[rev-vdW-DF2] InBN2 [C2/m]: unit-cell volume = 178.9 Å³, number of atoms in the cell = 16, volume per atom = 11.18 Å³
[rev-vdW-DF2] Zn2SnSe2Te [P3m1, trigonal]: unit-cell volume = 161.2 Å³, number of formula units Z = 1, volume per atom = 26.86 Å³
[rVV10] AuCl (gold(I) chloride) [Cmme, orthorhombic]: unit-cell volume (Z = 4) = 201.4 Å³
[SevenNet-0 (machine-learned potential)] Nb-Ru compound Nb5Ru [P4/mmm, tetragonal]: unit-cell volume = 105.2 Å³, number of atoms in the cell = 6
[PET-OMat-S (machine-learned potential)] CoNi4Si10 [Immm]: unit-cell volume (Z = 2) = 394.3 Å³
[r²SCAN+D3(BJ)] rock salt magnesium sulfide: unit-cell volume = 137.4 Å³, number of formula units Z = 4
[AM05] PdK2F3Br [Amm2, orthorhombic]: unit-cell volume (Z = 2) = 290.6 Å³, volume per atom = 20.76 Å³
[r²SCAN+rVV10] thorium ruthenium tin germanide (Th2RuSnGe2) [Imm2, orthorhombic]: unit-cell volume (12 atoms) = 278.8 Å³